First-principles data

trigonal Cs$_{4}$Co$_{2}$Fe$_{2}$O$_{9}$ (cesium cobalt iron oxide) (P$\bar{3}$)
functional: r²SCAN+rVV10
unit cell volume (17 atoms): 349.5 Å³
volume per atom: 20.56 Å³

monoclinic AlAsGa$_{3}$P$_{3}$ (Cm)
functional: PBE+D3
unit cell volume: 340.1 Å³
number of formula units Z: 2

GeTaSe4 (P2/c)
functional: r²SCAN+rVV10
unit cell volume (72 atoms): 1862 Å³

monoclinic BN$_{3}$Ti$_{6}$ (P2$_{1}$/m)
functional: r2SCAN
unit cell volume (Z = 2): 227.8 Å³
volume per atom: 11.39 Å³

rhombohedral CuSTeZn (R3m)
functional: r2SCAN
unit cell volume (hexagonal axes): 265.7 Å³
number of formula units Z: 3

Nb2SiTe4 (P21/c)
functional: r2SCAN
unit cell volume (Z = 2): 384.7 Å³

triclinic As$_{2}$P$_{10}$Ru$_{3}$ (P1)
functional: r2SCAN
unit cell volume (15 atoms): 242.6 Å³
volume per atom: 16.17 Å³

zincblende zinc telluride
functional: CHGNet 0.3.0 (machine-learned potential)
unit cell volume: 237.4 Å³
number of formula units Z: 4

AsP (R3m)
functional: r2SCAN
unit cell volume (hexagonal axes): 158.6 Å³
number of formula units Z: 3

Cs2NbF4 (I4/mmm)
functional: PET-OMat-S (machine-learned potential)
unit cell volume: 305.6 Å³
number of atoms in the cell: 14
volume per atom: 21.83 Å³

AgCuZnSiTe4 (I-4)
functional: PBEsol
unit cell volume: 439.6 Å³
number of formula units Z: 2

tetragonal FeTlAs (iron thallium arsenide) (P4/nmm)
functional: r²SCAN+rVV10
unit cell volume (6 atoms): 131.5 Å³

cubic CrMnFeSi (chromium manganese iron silicide) (F$\bar{4}$3m)
functional: r2SCAN
unit cell volume: 172.6 Å³
number of atoms in the cell: 16

rhombohedral ordered GaTe$_{0.5}$S$_{0.5}$ (R$\bar{3}$m)
functional: PET-OMat-S (machine-learned potential)
unit cell volume (hexagonal axes): 267.0 Å³
number of atoms in the cell: 12

Sr3SiN3 (R-3)
functional: r2SCAN
unit cell volume (hexagonal axes, Z = 6): 764.7 Å³

monoclinic AsCrS$_{2}$ (C2/m)
functional: PBEsol
remark: doubtful: it relaxed to a cell whose proportions differ from the given one's by over 8%
unit cell volume: 146.0 Å³
number of atoms in the cell: 8

hexagonal Sc-Pd-Al-Ga compound Sc$_{3}$Pd$_{2}$AlGa$_{3}$ (P$\bar{6}$)
functional: SevenNet-0 (machine-learned potential)
unit cell volume: 160.8 Å³
number of formula units Z: 1

orthorhombic barium digermanate (BaGe$_{2}$O$_{5}$) (Cmce)
functional: PBEsol
unit cell volume: 779.5 Å³
number of formula units Z: 8

Mg7S2Se2Te3 (R3m)
functional: PBEsol
unit cell volume (hexagonal axes, 42 atoms): 1173 Å³

hexagonal Ti$_{4}$ZnSnC$_{2}$ (titanium zinc tin carbide) (P$\bar{6}$m2)
functional: vdW-DF2
unit cell volume (Z = 1): 123.6 Å³

orthorhombic K$_{4}$Mg$_{2}$SnSi (potassium magnesium tin silicide) (Amm2)
functional: PBEsol+D3(BJ)
unit cell volume (16 atoms): 536.3 Å³

monoclinic CCuNO (P2$_{1}$/m)
functional: vdW-DF
unit cell volume: 116.6 Å³
number of formula units Z: 2

SrRu2SiBi2 (P1)
functional: r2SCAN
unit cell volume (72 atoms): 1732 Å³

hexagonal Sc-Zr-Al compound ScZr$_{5}$Al$_{3}$ (P6$_{3}$/mcm)
functional: r2SCAN
unit cell volume: 371.5 Å³
number of atoms in the cell: 18
volume per atom: 20.64 Å³

tetragonal Li-Pt-Zn compound Li$_{2}$PtZn (P4/mmm)
functional: PBEsol
remark: doubtful
unit cell volume (Z = 1): 53.43 Å³

monoclinic chromium tetraphosphide (CrP$_{4}$) (C2/c)
functional: PBEsol
unit cell volume (20 atoms): 289.3 Å³
volume per atom: 14.47 Å³

monoclinic MnNi$_{3}$Ga$_{3}$Si$_{2}$ (manganese nickel gallium silicide) (Cm)
functional: r2SCAN
unit cell volume: 228.1 Å³
number of atoms in the cell: 18
volume per atom: 12.67 Å³

GaS (Cm)
functional: LDA
unit cell volume: 165.8 Å³
number of atoms in the cell: 8

AuTiS2 (P63/mmc)
functional: r2SCAN
unit cell volume: 152.5 Å³
number of atoms in the cell: 8

tetragonal O$_{6}$TeW (P4mm)
functional: LDA+U
unit cell volume (Z = 1): 107.5 Å³
volume per atom: 13.44 Å³

trigonal Cs$_{2}$Pd$_{3}$TlS$_{2}$ (cesium palladium thallium sulfide) (P$\bar{3}$m1)
functional: r2SCAN
unit cell volume (8 atoms): 246.2 Å³

tetragonal F$_{2}$GePb$_{2}$Te$_{2}$ (P$\bar{4}$m2)
functional: r2SCAN
unit cell volume (Z = 1): 181.0 Å³
volume per atom: 25.85 Å³